DFT results

Interstitial Te in rhombohedral Bi2Te3 (space group R-3m) (in the growth that favours it most) was studied in r²SCAN+rVV10 with HSE06 band edges, where its E$_f$(q = +4, E$_F$ = E$_{VBM}$) equals 0.83 eV, its E$_f$(q = +3, E$_F$ = E$_{VBM}$) equals 1.05 eV, its E$_f$(q = +1, E$_F$ = E$_{VBM}$) equals 1.47 eV, its E$_f$(q = 0, E$_F$ = E$_{VBM}$) equals 1.70 eV, its E$_f$(q = -1, E$_F$ = E$_{VBM}$) equals 2.91 eV and its E$_f$(q = -2, E$_F$ = E$_{VBM}$) equals 3.45 eV.

Within LAK, Hf$_2$N$_2$Zr (space group No. 160) (under 2.5 GPa pressure) is found to have a reflectance (589 nm) of 47.78 %, a refractive index n (λ = 589 nm) of 2.687, an extinction coefficient at 589 nm of 2.644, a refractive index n (λ = 193 nm) of 2.460 and an extinction coefficient at 193 nm of 1.505.

Ag$_2$Ga$_9$La$_3$ (space group No. 71) was studied in r²SCAN, where its occupation n_5d per La atom equals 2.2, its band center ε_5d − E$_F$ of occupied La states equals -2.65 eV, its occupation n_4f per La atom equals 0.2, its band center ε_4f − E$_F$ of occupied La states equals -1.80 eV, its occupation n_4d per Ag atom equals 9.7 and its band center ε_4d − E$_F$ of occupied Ag states equals -5.45 eV.

Within r²SCAN, AlIrPa (space group No. 189) is found to have a spectral position of the reflectivity minimum of 420 nm and a reflectance at the local minimum of the reflection spectrum of 44 %.

Within r²SCAN+rVV10, Gd$_2$S$_2$Te (space group No. 164) is found to have an occupation n_5d per Gd atom of 1.8, an occupation n_4f per Gd atom of 7.1, an occupied Gd 4f band center relative to the valence band maximum of -4.84 eV, an occupation n_5s per Te atom of 1.7, an occupied Te 5s band center relative to the valence band maximum of -10.24 eV and an occupation n_5p per Te atom of 4.7.

Within r²SCAN, SrInAlGe2 (space group P3m1) is found to have a DOS(E$_F$) of 0.068 per eV per atom.

Within r²SCAN, recoil-free γ-ray resonance absorption by antimony-121 in CeNi$_2$Sb$_2$ (space group No. 129) is found to have a mean isomer shift δ with respect to InSb of 1.35 mm/s.

Fe$_4$Mn$_3$ (space group No. 139) was studied in r²SCAN, where its plasma energy equals 3.27 eV, its root-mean-square Fermi velocity equals 2.64 ×10⁵ m/s, its ρ$_{0λ}$ product equals 13.5 ×10⁻¹⁶ Ω m², its smallest intraband plasma frequency equals 1.49 eV, its maximum plasma frequency equals 3.87 eV and its figure of merit ρλ along the optimal transport axis equals 9.85 ×10⁻¹⁶ Ω m².

Al$_3$Ni$_4$Ta (space group No. 166) was studied in r²SCAN, where its atomic volume equals 12 Å³ per atom.

Rb2PbTe2 (space group Ibam) (+1.5% biaxial strain in the (001) plane, other dimensions held) was studied in AM05, where its calculated bandgap energy equals 1.5 eV.

Na8As2Po (space group Immm) was studied in r²SCAN+rVV10, where its ⟨q$_{Bader}$⟩(Na) equals 0.78 e, its ⟨q$_{Bader}$⟩(As) equals -2.28 e and its ⟨q$_{Bader}$⟩(Po) equals -1.71 e.

Within HISS, a Se-on-Te substitution (SeTe) in Cu2HgSnTe4 (copper mercury tin telluride) (space group I-42m) (1/16 substitution) is found to have a calculated largest gap near E$_F$ of 0.785 eV and a calculated energy of the lowest unoccupied state relative to the highest occupied state of 0.785 eV.